Computed values

[PBEsol+DMFT] tetragonal NdNi₂P₂ (space group I4/mmm), (100) face, 3.9 Å film: coefficient of the T-linear term in the electronic heat capacity = 6.940 mJ/(mol K²)
[PBEsol+DMFT] cubic IrRu (space group Pm3̄m): coefficient of the T-linear term in the electronic heat capacity = 15.168 mJ/(mol K²)
[PBEsol+DMFT] rhombohedral NiCo₄Ge₂ (space group R3̄m), +1.5% biaxial strain in the (0001) plane: coefficient of the T-linear term in the electronic heat capacity = 37.289 mJ/(mol K²)
[PBEsol+DMFT] rhombohedral Cu₃Co (space group R3̄m): coefficient of the T-linear term in the electronic heat capacity = 34.896 mJ/(mol K²)
[PBEsol+DMFT] triclinic Cr₄Al₁₁ (space group P1̄), at 12 GPa: coefficient of the T-linear term in the electronic heat capacity = 30.25 mJ/(mol K²)
[PBEsol+DMFT] tetragonal Nb₂TiGe₂ (space group P4/mbm): coefficient of the T-linear term in the electronic heat capacity = 3.955 mJ/(mol K²)
[PBEsol+DMFT] PdPt2AgO6 (space group Cmmm): coefficient of the T-linear term in the electronic heat capacity = 13.93 mJ/(mol K²)
[PBEsol+DMFT] tetragonal MgCoCu₂B (space group P4/mmm): coefficient of the T-linear term in the electronic heat capacity = 17.870 mJ/(mol K²)
[PBEsol+DMFT] tetragonal Pd₅InP (space group P4/mmm), on the lattice of Ni5InP: coefficient of the T-linear term in the electronic heat capacity = 1.932 mJ/(mol K²)
[PBEsol+DMFT] tetragonal MoZrCN (space group P4mm): coefficient of the T-linear term in the electronic heat capacity = 6.572 mJ/(mol K²)
[PBEsol+DMFT] tetragonal YZnNiPb₂ (space group I4̄m2): coefficient of the T-linear term in the electronic heat capacity = 3.215 mJ/(mol K²)
[PBEsol+DMFT] tetragonal Ti₅CrRh₄ (space group P4/mmm): coefficient of the T-linear term in the electronic heat capacity = 25.47 mJ/(mol K²)